formula	symmetry	case	functional	remark	result
CaNiGe₂	Cmcm, no. 63	neutral calcium vacancy, at the Ca-rich extreme	DFT (r2SCAN)	-	unrelaxed formation energy 3.60 eV; change of net moment 0.0 μB
Sc2MnIr3Si4	P-4m2	-	DFT (r2SCAN)	-	field gradient Vzz (Sc) 1.97 ×10²¹ V/m²; field gradient's asymmetry (Sc) 0.10; quadrupole coupling size (Sc) 10.5 MHz; highest NQR line (Sc) 2.24 MHz; field gradient's asymmetry (Mn) 0.23
HgBr₂	P3̄m1, no. 164	sheet, 1 layer thick	r2SCAN+D3(BJ)	-	cleavage energy 0.20 J/m2
AgMg2GaSe4	I-42m	-	r2SCAN+rVV10	-	mean electron mass 0.18 m_e
BiInTe₂	R3m, no. 160	holes	HSE06 with spin–orbit coupling	-	highest power factor over relaxation time (300 K) 12 ×10¹⁰ W/(m K² s); highest power factor over relaxation time (600 K) 42 ×10¹⁰ W/(m K² s); highest power factor over relaxation time (900 K) 77 ×10¹⁰ W/(m K² s)
NaBaScSi₂O₇	P2₁/m, no. 11	-	DFT (r2SCAN)	-	electron Frohlich coupling 3.60; electron polaron binding 187 meV; electron polaron mass 1.3 m_e; mean longitudinal polar phonon 49 meV
C₆H₁₂N₂PdS₄	P1̄, no. 2	at 4.5 GPa	DD-r2SCANH	-	theoretical smallest direct gap 4.157 eV
Ta4MoSi3	Cmmm	at 2 GPa	DFT-PBEsol	-	volume 15.4 Å³/atom
C₄H₁₄F₄N₂O₂V	P1̄, no. 2	-	r2SCAN+rVV10	-	electron density of states mass 6.9 m_e; effective density of conduction states at 300 K 4.6e+20 per cm³; distance to the next conduction band of its spin 0.02 eV; distance to the conduction bottom of the other spin 0.70 eV; hole density of states mass 24 m_e; effective density of valence states at 300 K 2.9e+21 per cm³
C₁₀H₂₀N₆NiO₈S₂	P1̄, no. 2	-	r2SCAN+rVV10	-	mean Bader basin volume (Ni) 15.5 Å³; mean Bader basin volume (C) 6.6 Å³; mean Bader basin volume (O) 15.9 Å³; mean Bader basin volume (N) 13.2 Å³; mean Bader basin volume (H) 3.7 Å³; mean Bader basin volume (S) 25.5 Å³
Sr₂RhO₄	I4₁/acd, no. 142	dilute Al solute	DFT (r2SCAN)	it replaces Rh	heat of solution at saturation 0.22 eV; change of volume -7.9 Å³ per solute atom
Cu₂ZnO₄	Fd3̄m, no. 227	(100) surface, terminated by half a plane of Zn over 2 O	DFT (r2SCAN)	-	surface energy 1.27 J/m2